First-principles data

- m-ZrO2, hafnium–niobium defect pair (Hf_Zr–Nb_Zr): r2SCAN meta-GGA (+/0) defect level above the top of the valence band 3.24 eV, (0/-) defect level above the top of the valence band 3.71 eV